Computed values

Calculations on the Zn_i defect in monoclinic Mg5ZnO6 [C2/m, #12] with HSE06 (remark: further charges may be stable) yield a (1+/2+) thermodynamic transition level above the valence band edge of 3.86 eV, a (1+/2+) thermodynamic transition level below the conduction band edge of 1.64 eV, a (0/1+) thermodynamic transition level above the valence band edge of 4.52 eV and a (0/1+) thermodynamic transition level below the conduction band edge of 0.98 eV.

Calculations on trigonal HfNbSe2Te2 [P3m1, #156] with HISS yield a computed band-gap energy of 0.00 eV.